First-principles data

formula; space group; system; method; remark; result; lab value
LaY3Mg2; P4/mmm; -; DFT (r2SCAN); -; "rigidity modulus 21.8 GPa; modulus of elasticity in tension 54.6 GPa; ν 0.25; calculated density 4.14 g/cm3; bulk modulus (K) 36.8 GPa; universal anisotropy 2.7"; -
Y8As3PS4; R-3m; -; DFT (r2SCAN); -; "electric field gradient Vzz at As 1.51 ×10²¹ V/m²; (Vxx − Vyy)/Vzz at the As site 0.27; As quadrupolar coupling constant CQ (absolute value) 11.4 MHz; max. NQR freq. (As) 5.75 MHz; electric field gradient Vzz at P 0.72 ×10²¹ V/m²; (Vxx − Vyy)/Vzz at the P site 0.00"; -
Tl2NpO4; I4/mmm; -; DFT (r2SCAN); -; volume 18.6 Å^3/atom; -
Sc2Ru6BC; Fm-3m; -; DFT (r2SCAN); -; "reflection dip wavelength λ_dip 550 nm; reflectance at the dip 41 %"; -
CaMgCuAl; C2/m; -; DFT (r2SCAN); -; "small-sphere absorption in water over the 400–700 nm range 21 μm²/μm³; small-sphere absorption in water over the 700–1350 nm range 3.7 μm²/μm³"; -
Zr2O; -; (010) thin film, roughly 8 Å in thickness, outermost Zr sites occupied by Hf; MS1; -; density of states N(E) averaged over approximately EF ± 0.2 eV 0.966 states/eV per atom; -
rock-salt BaSe; Fm-3m; (110) surface, ending in half a plane of BaSe over BaSe, from the bulk band edges; r2SCAN+rVV10; -; surface ionization potential (IP) 4.63 eV; BaSe (cubic, Fm-3m): surface ionisation energy = 4.7 eV (298 K, photoelectric threshold)
ordered Mg0.25Hg0.25Cd0.5S; I-42m; V_Mg defect, growth conditions giving the lowest defect formation energy; r2SCAN+rVV10 with HSE06 band edges; further charges may be stable; energy of defect formation with the Fermi level at the gap centre 1.90 eV; -